Computed values

r2SCAN+rVV10 gives C15H16N2O3 (P-1) an electron effective mass of 5.60 mₑ.